First-principles data

Compound  Space group  Functional  Remark  Result
orthorhombic aluminum monosulfide (AlS)  Fmm2, no. 42  HSE06+D3  -  cell volume V 355.9 Å³; number of atoms in the cell 16
trigonal TlLuW2O8  P-3m1, no. 164  r²SCAN  -  volume of the unit cell (12 atoms) 229.8 Å³
trigonal HfRuBr6  P-31m, no. 162  PET-MAD-S 1.6+D3(BJ) (machine-learned potential)  -  unit-cell volume (8 atoms) 227.7 Å³; volume per atom 28.46 Å³
monoclinic Mg6RhAg3  P21/m, no. 11  r²SCAN  -  volume of the unit cell (Z = 2) 357.6 Å³
A-type lutetium oxide  -  r²SCAN  -  unit-cell volume (5 atoms) 63.40 Å³; volume per atom 12.68 Å³
hexagonal AlBN2  P-6m2, no. 187  PET-OMat-S+D3(BJ) (machine-learned potential)  -  volume of the conventional unit cell (4 atoms) 50.03 Å³
tetragonal BaZrSn2O6  P4mm, no. 99  r²SCAN  -  unit-cell volume (10 atoms) 142.8 Å³
monoclinic Zr2CN  C2/m, no. 12  MACE-MPA-0 (machine-learned potential)  -  cell volume 304.6 Å³; number of atoms in the cell 24; volume per atom 12.69 Å³
Mg2Zn3Se4Te  R3m  HSE06  -  volume of the unit cell (hexagonal axes, 30 atoms) 770.4 Å³
hexagonal molybdenum monocarbide (MoC)  P63/mmc, no. 194  PET-OMat-S (machine-learned potential)  -  unit-cell volume (4 atoms) 48.18 Å³
monoclinic La5Ir2  C2/c, no. 15  r²SCAN  -  volume of the conventional unit cell 857.6 Å³; number of atoms in the cell 28
Na2SiTe3  P42/mcm  r²SCAN  -  cell volume 902.9 Å³; number of atoms in the cell 24
hexagonal SnGe  P63mc, no. 186  RPBE  -  volume of the conventional unit cell 123.1 Å³; number of formula units Z 2
U2H2I3Br  P3m1  r2SCAN+rVV10  -  unit-cell volume 217.3 Å³; number of formula units Z 1
trigonal BAl2N2As  P3m1, no. 156  HSE12s  -  volume of the unit cell (Z = 2) 137.7 Å³; volume per atom 11.47 Å³
P2O3  P21  r2SCAN+rVV10  -  unit cell volume 722.0 Å³; number of formula units Z 10
HgSe  P4/nmm  PBE  -  volume of the unit cell 114.8 Å³; number of formula units Z 2
CdSnS  P21/m  PBEsol  doubtful: the cells may differ in a second way, such as a distortion that only some of them made, so their differences needn't come from the stated change  volume of the unit cell (Z = 2) 146.7 Å³
tetragonal HfTiN  P4/nmm, no. 129  r²SCAN  -  unit cell volume 81.84 Å³; number of atoms in the cell 6; volume per atom 13.64 Å³
monoclinic CuNi2O4  C2/m, no. 12  r2SCANh  -  cell volume 135.4 Å³; number of atoms in the cell 14
indium nitride (InN)  -  revPBE  -  unit cell volume (Z = 2) 65.57 Å³
Pd2CuIn  I4/mmm  r2SCAN+SOC  -  conventional cell volume (Z = 2) 121.7 Å³
Mn3PdO8  R-3m  r2SCAN+U+rVV10  -  volume of the unit cell (hexagonal axes) 385.9 Å³; number of atoms in the cell 36
hexagonal ordered Zr0.5Ti0.5N  P-6m2, no. 187  SCAN  -  unit cell volume (4 atoms) 43.17 Å³; volume per atom 10.79 Å³
triclinic C6H18HgMnN4Sb2Se5  P-1, no. 2  r2SCAN+rVV10  -  unit cell volume 921.3 Å³; number of atoms in the cell 74
MnRuO4  P-421m  r2SCAN+U  -  unit cell volume 122.4 Å³; number of atoms in the cell 12
smithsonite (ZnCO3)  R-3c  PBEsol  -  volume of the conventional unit cell (hexagonal axes) 280.1 Å³; number of atoms in the cell 30
ScAl2B2N5  Imm2  LDA  -  volume of the conventional unit cell (20 atoms) 176.4 Å³; volume per atom 8.820 Å³
hexagonal LiMg6B2  P-6m2, no. 187  PBEsol  -  unit cell volume 314.3 Å³; number of formula units Z 2
rhombohedral CaMnF6  R-3, no. 148  SevenNet-l3i5 (machine-learned potential)  -  conventional cell volume (hexagonal axes) 399.8 Å³; number of atoms in the cell 24; volume per atom 16.66 Å³
Ge2As2Te5  P-3m1  LDA  -  cell volume V 238.0 Å³; number of atoms in the cell 9
4H-germanium  -  PBE  -  volume of the unit cell 191.7 Å³; number of atoms in the cell 8